Computed values

LaCu3In2 (space group Cmmm) was studied in r²SCAN, where its volume equals 19.3 Å³/atom.

rhombohedral TiAs2S6 (space group R3) was studied in r²SCAN+D3(BJ), where its volume equals 23.6 Å³/atom.

rhombohedral CuRhS2 (space group R-3m) was studied in HSE06 + SOC, where its undoped Seebeck coefficient (a, 900 K) equals -664 μV/K and its undoped Seebeck coefficient (c, 900 K) equals -388 μV/K.

Within vdW-DF3-opt2, Ge2Sb2Te5 (space group R-3m) is found to have a net magnetic moment of 0.00 μB/atom.

Within r²SCAN+rVV10, MnNiSe2 (space group P-4m2) (remark: doubtful: it relaxed to a cell whose proportions differ from the given one's by over 8%) is found to have a lowest optical phonon at the zone centre (negative if imaginary) of 76.25 cm⁻¹.

The (001) facet of orthorhombic Cs2Y2OF6 (space group Immm) was studied in r²SCAN, where its surface semilocal ionisation energy equals 5.21 eV and its surface semilocal electron affinity equals 0.29 eV.

Within r²SCAN+rVV10, cubic YPt2In (space group Fm-3m) is found to have a bulk modulus of 140 GPa.

tetragonal BaNi2N2 (space group I4/mcm) (double counting: fixed, bands: pbesol, kelvin: 600) was studied in PBEsol+DMFT at 600 K with a fixed double counting, where its magnetic ions' share of the states at the poorer edge of the gap by DMFT, taken as 0 if there is no gap or a wide band sets it equals 0.00 %.

Within r²SCAN, tetragonal HfTi3Rh2 (space group P4mm) is found to have a reflectance (450 nm) of 55 %, a reflectance (550 nm) of 61 %, a reflectance (633 nm) of 60 % and a reflectance (650 nm) of 59 %.

A Li-site vacancy (V(Li)) in orthorhombic LiSi2N3 (space group Cmc2_1) was studied in r²SCAN with HSE06 band edges (remark: further charges may be stable), where its transition level above valence band (0/-1) equals 1.32 eV and its transition level below conduction band (0/-1) equals 5.19 eV.

trigonal BaHfSb2O8 (space group P-3m1) was studied in HSE06+BSE, where its binding energy of the lowest direct exciton equals 1.244 eV, its energy of the lowest bright exciton equals 3.125 eV and its refractive index at 589 nm with excitons equals 1.926.

A random alloy of Co2FeGa0.75Si0.25 (space group Fm-3m) was studied in r²SCAN, where its volume equals 11.3 Å³/atom.